Simulation summary

According to r2SCAN, ZnMg$_5$Sc$_6$ (Cmmm, No. 65) has an E$_{form}$ of -0.1 eV atom⁻¹.